Task: estimate the the study of a defect (r²SCAN+rVV10, against HSE06's band edges) result for interstitial H in β-SnS (space group Cmcm).
Answer: defect formation energy at mid-gap under the most favorable growth conditions 1.51 eV

Task: estimate the the study of a defect (r²SCAN, against HSE06's band edges) result for an interstitial Cu atom (Cu(i)) in thulium oxyorthosilicate (space group P2_1/c, no. 14).
Answer: defect formation energy at mid-gap under the most favorable growth conditions 3.05 eV and interstitial incorporation energy of copper from its elemental phase, with the Fermi level at the centre of the band gap 3.05 eV